Computed values

With r²SCAN+rVV10, we obtain for SrAuCl (Pnma) a density of 6.69 g/cc, an energy above the convex hull of competing phases of 189 meV atom⁻¹ and an energy of cohesion of 4.01 eV per atom.
With r2SCAN, we obtain for cryolite-type sodium hexafluoroferrate(III) a density of 3.22 g/cc, an energy above the convex hull of competing phases of -30 meV atom⁻¹ and an energy of cohesion of 4.20 eV per atom.
Calculations on NaScSn (Pnma) with PBE yield a density of 3.71 g/cc, an energy above the convex hull of competing phases of 149 meV atom⁻¹ and an energy of cohesion of 3.10 eV per atom.
With PBE, we obtain for La2O2S (I4/mmm) a density of 5.69 g/cc, an energy above the convex hull of competing phases of 90 meV atom⁻¹ and an energy of cohesion of 6.62 eV per atom. In the lab, La2O2S (P-3m1) shows a density of 5.87 g/cm³ (293 K).
With r2SCAN, we obtain for NiNbS2 (P6_3mc) a density of 5.71 g/cc, an energy above the convex hull of competing phases of 17 meV atom⁻¹, an energy of cohesion of 5.22 eV per atom and a DOS at EF of 0.57 per eV per atom.
Calculations on Na3Fe2O4 (C2/c) with r2SCAN yield a density of 3.60 g/cc and an energy of cohesion of 4.28 eV per atom.
With r²SCAN+rVV10, we obtain for silver(I) nitrite (Imm2) a density of 4.99 g/cc, an energy above the convex hull of competing phases of 103 meV atom⁻¹ and an energy of cohesion of 3.60 eV per atom. In experiments on AgNO2 (Imm2), the density is 4.453 g/cm³.
Calculations on indium monochloride (Cmcm) with r²SCAN+rVV10 yield a density of 4.44 g/cc, an energy above the convex hull of competing phases of 7 meV atom⁻¹ and an energy of cohesion of 2.98 eV per atom. In the lab, it shows a density of 4.07 g/cm³ (α (red, orthorhombic)). In the lab, InCl (P213) shows a cohesive energy of 2.95 eV per atom.
Calculations on MgSO3·5H2O (Cm) with r²SCAN+rVV10 yield a density of 1.62 g/cc, an energy above the convex hull of competing phases of 48 meV atom⁻¹ and an energy of cohesion of 3.86 eV per atom.
Calculations on AgScSe2 (R3m) with PBE yield a density of 5.33 g/cc, an energy above the convex hull of competing phases of 11 meV atom⁻¹ and an energy of cohesion of 4.07 eV per atom. Experiment gives AgScSe2 (orthorhombic, AgErSe2 type, P212121) a density of 5.33 g/cm³ (X-ray density).
With LDA, we obtain for YTh2Fe (Cmcm) a density of 10.41 g/cc and a DOS at EF of 1.05 per eV per atom.
With r2SCAN, we obtain for CaNi3Si2 (P6/mmm) a density of 5.47 g/cc, an energy of cohesion of 4.82 eV per atom and a DOS at EF of 0.66 per eV per atom.
With r2SCAN, we obtain for Gd2MnFe3 (R-3m) a density of 8.54 g/cc, an energy above the convex hull of competing phases of 55 meV atom⁻¹, an energy of cohesion of 4.17 eV per atom and a DOS at EF of 1.14 per eV per atom.
Calculations on CsK2RhF6 (F-43m) with r2SCAN yield a density of 3.96 g/cc, an energy above the convex hull of competing phases of 21 meV atom⁻¹ and an energy of cohesion of 3.93 eV per atom.
With r²SCAN+rVV10, we obtain for LaBi2O3 (P-3m1) a density of 7.78 g/cc and an energy of cohesion of 5.05 eV per atom.
With r²SCAN+rVV10, we obtain for NaCl-type thorium monoantimonide a density of 9.18 g/cc, an energy above the convex hull of competing phases of -46 meV atom⁻¹, an energy of cohesion of 5.66 eV per atom and a DOS at EF of 0.73 per eV per atom.
Calculations on SrFe2O6 (P-31m) with r²SCAN+U yield a density of 4.39 g/cc and an energy above the convex hull of competing phases of 94 meV atom⁻¹.
With r2SCAN, we obtain for RbGaSe2 (C2) a density of 4.28 g/cc, an energy above the convex hull of competing phases of 73 meV atom⁻¹ and an energy of cohesion of 3.24 eV per atom.
Calculations on Heusler Ni2MnSb (Fm-3m) with PBE yield a density of 8.76 g/cc, an energy above the convex hull of competing phases of 115 meV atom⁻¹, an energy of cohesion of 4.12 eV per atom and a DOS at EF of 0.59 per eV per atom.
With r2SCAN, we obtain for ThSnF6 (P2_1) a density of 6.71 g/cc, an energy above the convex hull of competing phases of 17 meV atom⁻¹ and an energy of cohesion of 5.47 eV per atom.
Calculations on fluorite-type strontium dichloride ((110) biaxial strain, ε = -1%) with PBEsol yield a density of 3.218 g/cc, a mean NN distance of 2.971 angstrom, a distance from chlorine to the closest atom in its first coordination shell of 2.971 angstrom, a first-shell Cl bond distance (max.) of 2.997 angstrom and a strain along the (110) plane normal of 1.008 %. In experiments on unstrained SrCl2 (Fm-3m), the density is 3.05 g/cm³ (288 to 298 K).
Calculations on CoSc(BO3)2 (R-3) with r2SCAN yield a density of 4.14 g/cc, an energy above the convex hull of competing phases of 41 meV atom⁻¹ and an energy of cohesion of 6.39 eV per atom.
With r2SCAN, we obtain for YCd2 (I4/mmm) a density of 7.18 g/cc, an energy above the convex hull of competing phases of 77 meV atom⁻¹, an energy of cohesion of 2.39 eV per atom and a DOS at EF of 0.30 per eV per atom.
With LDA, we obtain for Mn2PtO6 (C2/m) a density of 7.54 g/cc.
Calculations on TlMnO3 (R-3) with r²SCAN+U yield a density of 8.84 g/cc and a DOS at EF of 0.09 per eV per atom.
With r2SCAN, we obtain for IrTaTe (F-43m) a density of 13.30 g/cc, an energy above the convex hull of competing phases of 728 meV atom⁻¹, an energy of cohesion of 5.63 eV per atom and a DOS at EF of 1.12 per eV per atom.
Calculations on rutile osmium(IV) oxide with rev-vdW-DF2 yield a density of 11.45 g/cc, an energy above the convex hull of competing phases of -23 meV atom⁻¹ and a DOS at EF of 0.44 per eV per atom. As measured, it has a density of 11.4 g/cm³ (rutile).
With r²SCAN+D4, we obtain for cubic GeTe (Fm-3m) a density of 6.32 g/cc. In experiments on it, the density is 6.16 g/cm³ (cubic, 298 K).
With PBE, we obtain for TaB (Cmcm) a density of 14.02 g/cc, an energy above the convex hull of competing phases of -64 meV atom⁻¹, an energy of cohesion of 8.01 eV per atom and a DOS at EF of 0.22 per eV per atom. Experiment gives it a density of 14.29 g/cm³ (CrB type, X-ray).
Calculations on NaMgHfH5 (R3m) with r2SCAN yield a density of 4.74 g/cc, an energy above the convex hull of competing phases of 71 meV atom⁻¹, an energy of cohesion of 2.92 eV per atom and a DOS at EF of 0.09 per eV per atom.
Calculations on H8Si7O3F6 (P1) with r²SCAN+rVV10 yield a density of 1.73 g/cc, an energy above the convex hull of competing phases of 27 meV atom⁻¹ and an energy of cohesion of 4.37 eV per atom.
Calculations on FeV2O7 (C2/c) with r²SCAN+U yield a density of 2.90 g/cc.